Calculations on PdPt2Sb2 (space group R-3m) (-2% uniaxial strain along [1-100]) with r2SCAN yield a N(E) within ~0.2 eV of EF of 0.354 states/eV per atom, an E(ε) − E(0) of 1.713 meV per atom and a uniaxial stress (tension positive) of -1.327 GPa.

Calculations on Nb3Pt (space group Pm-3n) (on the lattice of Hf3Pt) with HISS yield a N(E) within ~0.2 eV of EF of 1.005 states/eV per atom.

Calculations on NbCuZn (space group Cmcm) with HSE06 yield a N(E) within ~0.2 eV of EF of 0.476 states/eV per atom.

With PBEsol, we obtain for Sc2Ag2Cu2InGa (space group P-4m2) a N(E) within ~0.2 eV of EF of 0.371 states/eV per atom, a single-crystal elastic constant C11 of 174.9 GPa, a single-crystal elastic constant C12 of 50.72 GPa, a single-crystal elastic constant C13 of 99.68 GPa, a single-crystal elastic constant C33 of 125.0 GPa and a single-crystal elastic constant C44 of 59.40 GPa.

Calculations on MoSSe (space group P21/m) (on the lattice of SnSSe) with LDA yield a N(E) within ~0.2 eV of EF of 1.247 states/eV per atom and a maximum local spin moment of 0.000 Bohr magnetons.

With r2SCAN, we obtain for Pt2Al3 (space group P-3m1) a N(E) within ~0.2 eV of EF of 0.164 states/eV per atom, a Voigt–Reuss–Hill shear modulus of 86.59 GPa, a VRH-averaged elastic modulus E of 222.2 GPa, a single-crystal elastic constant C11 of 274.3 GPa, a single-crystal elastic constant C12 of 117.2 GPa and a single-crystal elastic constant C13 of 109.0 GPa.

Calculations on BaCuAs2 (space group R-3m) (on the lattice of BaRhAs2) with HSE06 yield a N(E) within ~0.2 eV of EF of 0.497 states/eV per atom and an avg. Fermi velocity vF of 6.143 10⁵ m/s.

Calculations on MgZn5 (space group P-6m2) with HSE06 yield a N(E) within ~0.2 eV of EF of 0.217 states/eV per atom.